formula, space group, method, result
Al1 Bi3 S6, "Cmc21, #36", r2SCAN+rVV10, ⟨V_Bader⟩(Bi) 21.8 Å^3; ⟨V_Bader⟩(Al) 5.4 Å^3; ⟨V_Bader⟩(S) 28.8 Å^3
I7 S1 V3, "Cm, #8", r2SCAN+U+rVV10, ⟨V_Bader⟩(V) 11.4 Å^3; ⟨V_Bader⟩(S) 29.9 Å^3; ⟨V_Bader⟩(I) 41.0 Å^3
Zr2CuAl3, Cm, r²SCAN, ⟨V_Bader⟩(Zr) 16.1 Å^3; ⟨V_Bader⟩(Cu) 21.3 Å^3; ⟨V_Bader⟩(Al) 16.9 Å^3
Mg1 Pt4 Ti3, "Pmma, #51", r²SCAN, ⟨V_Bader⟩(Mg) 5.1 Å^3; ⟨V_Bader⟩(Ti) 9.8 Å^3; ⟨V_Bader⟩(Pt) 22.4 Å^3
Ce9 O20 Y1, "P-1, #2", r²SCAN, ⟨V_Bader⟩(Ce) 14.9 Å^3; ⟨V_Bader⟩(Y) 12.1 Å^3; ⟨V_Bader⟩(O) 12.7 Å^3
C2 Nb1 Sn2 V3, "P3m1, #156", r²SCAN, ⟨V_Bader⟩(Nb) 13.7 Å^3; ⟨V_Bader⟩(V) 9.7 Å^3; ⟨V_Bader⟩(Sn) 23.4 Å^3; ⟨V_Bader⟩(C) 11.6 Å^3
La1 Na3 Se6 U2, "C2/m, #12", r2SCAN+rVV10, ⟨V_Bader⟩(Na) 9.7 Å^3; ⟨V_Bader⟩(La) 22.0 Å^3; ⟨V_Bader⟩(U) 22.6 Å^3; ⟨V_Bader⟩(Se) 38.1 Å^3
ordered Sc2RhIn0.5Ga0.5, "R-3m, #166", r²SCAN, ⟨V_Bader⟩(Sc) 11.2 Å^3; ⟨V_Bader⟩(Rh) 27.4 Å^3; ⟨V_Bader⟩(In) 25.3 Å^3; ⟨V_Bader⟩(Ga) 23.2 Å^3
Ni7 P5 Si2, "Pbcn, #60", r²SCAN, ⟨V_Bader⟩(Ni) 10.5 Å^3; ⟨V_Bader⟩(Si) 12.9 Å^3; ⟨V_Bader⟩(P) 14.4 Å^3
Ni1 Y2 Zn3, "Pmm2, #25", r²SCAN, ⟨V_Bader⟩(Y) 16.1 Å^3; ⟨V_Bader⟩(Ni) 20.3 Å^3; ⟨V_Bader⟩(Zn) 21.0 Å^3
Ir2CuGa, Fm-3m, r²SCAN, ⟨V_Bader⟩(Ir) 17.1 Å^3; ⟨V_Bader⟩(Cu) 9.5 Å^3; ⟨V_Bader⟩(Ga) 9.6 Å^3
Mn2 N1 Zn1, "Cmcm, #63", r²SCAN, ⟨V_Bader⟩(Mn) 10.8 Å^3; ⟨V_Bader⟩(Zn) 15.3 Å^3; ⟨V_Bader⟩(N) 10.1 Å^3